Simulation summary

Calculations on dinickel silicide (100) (Pnma) deposited on NaInS₂(10-11) (R-3m) with r2SCAN+rVV10 (remark: this method failed a lab check: work of separation) yield a work of separation per unit area of 1.43 J/m2. Calculations on the SrZr₀.₅Ti₀.₅O₃–KNb₀.₂₅Sb₀.₇₅O₃ heterointerface on KNb₀.₂₅Sb₀.₇₅O₃(001) with a dielectric-dependent hybrid + SOC (remark: this method failed a lab check: barrier for electrons) yield a conduction band offset of KNb₀.₂₅Sb₀.₇₅O₃ with respect to SrZr₀.₅Ti₀.₅O₃ of -1.826 eV. Calculations on HfZrNb₂Ge₂ in I4mm, #107 with r²SCAN yield a minimum optical phonon frequency ω_min at the Γ point (imaginary modes negative) of 102.9 cm-1. Calculations on F-43m GaSb(100) on F-43m CdSe(100), fit 3 with r2SCAN+rVV10 yield a minimum distance across the interface of 2.56 Å.